DFT results

| crystal | symmetry | method | result |
|---|---|---|---|
| Rb2LiVO4 (rubidium lithium vanadium oxide) | Cmc2_1 | r2SCAN | hull distance 0.0 meV/atom; cohesion energy 4.83 eV atom⁻¹; crystal density 3.61 g cm⁻³ |
| intermetallic MgErIr4 | F-43m | r2SCAN | net spin moment 0.49 μB/atom |
| BaGaSi | P4/nmm | r2SCAN | D(E) averaged from about 0.4 eV below to about 0.4 eV above EF 0.409 states/eV per atom; highest Γ-point phonon frequency of the simulation cell 266.7 cm^-1 |
| Hf2SiGeO8 | C222 | LDA | volume per atom 11.5 Å^3/atom |
| Sr16V8O31 (strontium vanadium oxide) | P1 | r2SCAN+U | log-log slope of magnetic moment versus volume 0.32; bulk modulus (K) 124 GPa |
| Bi2Lu3SbO6 | C2/m | HSE06 | formation enthalpy -2.40 eV atom⁻¹ |
| Fe2IrO6 (iron iridium oxide) | P-31m | r2SCAN+U | net spin moment 0.80 μB/atom |
| La3Sn4 | Cmcm | r2SCAN, from the optical spectrum | intraband plasma energy ħω_p 2.31 eV |